Compound & Space group & measured & Functional & Result \\
\hline
ZnSbAs & Pna21 & - & r²SCAN & density 5.38 g/cm³; ΔE vs. competing phases 34 meV/atom; atomisation energy per atom 2.42 eV/atom \\
hexagonal lanthanum phosphate & - & LaPO4 (monazite, P21/c): density = 5.08 g/cm³ (calculated from cell) & r²SCAN+rVV10 & density 4.01 g/cm³; ΔE vs. competing phases 63 meV/atom; atomisation energy per atom 6.48 eV/atom \\
Cd$_{2}$Al$_{3}$O$_{6}$ & I$\bar{4}$3m, No. 217 & - & r²SCAN & density 4.34 g/cm³; atomisation energy per atom 5.26 eV/atom \\
zirconium dichloride & R$\bar{3}$, No. 148 & - & r²SCAN+D4 & density 3.75 g/cm³; ΔE vs. competing phases 73 meV/atom \\
ThFeCoAs$_{2}$ & P4/nmm, No. 129 & - & r²SCAN & density 9.93 g/cm³; atomisation energy per atom 4.88 eV/atom; electronic DOS g(E$_{F}$) 0.545 per eV per atom \\
BCN & Imm2, No. 44 & BCN (hexagonal): density = 2.221 g/cm³ (powder, X-ray density, sample 3 of 3, X-ray diffraction) & r²SCAN+rVV10 & density 2.18 g/cm³; ΔE vs. competing phases 121 meV/atom; atomisation energy per atom 7.09 eV/atom \\
SrI2 & Pnma & SrI2 (Pbca): density = 4.55 g/cm³ & vdW-DF3-opt2 & density 4.54 g/cm³; ΔE vs. competing phases -619 meV/atom \\
Li$_{4}$WO$_{5}$ & C2/m, No. 12 & - & r²SCAN+U & density 5.57 g/cm³; ΔE vs. competing phases 13 meV/atom \\
LuAgSe$_{2}$ & I4$_{1}$md, No. 109 & LuAgSe2 (orthorhombic, AgErSe2 type, P212121): density = 7.64 g/cm³ (X-ray density) & r²SCAN+D4 & density 7.81 g/cm³ \\
Tl2HgTiSe4 & Fddd & - & r²SCAN+rVV10 & density 6.93 g/cm³; ΔE vs. competing phases 54 meV/atom; atomisation energy per atom 3.33 eV/atom \\
cubic cobalt(II) oxide & Fm$\bar{3}$m, No. 225 & density = 6.45 g/cm³ (halite, calculated from molar volume) & r²SCAN+U+rVV10 & density 6.50 g/cm³; ΔE vs. competing phases -85 meV/atom \\
Pr$_{2}$SnS$_{5}$ & Pbam, No. 55 & density = 5.382 g/cm³ (orthorhombic, from X-ray cell) & r²SCAN & density 5.21 g/cm³; ΔE vs. competing phases -19 meV/atom \\